DFT results

formula & space group & method & antiferromagnetic ordering temperature [K] & mean-field critical temperature [K] \\
\hline
hexagonal Zr$_3$Co$_2$RuGa$_3$ & P$\bar{6}$2m & DFT-r2SCAN & 368 & 481 \\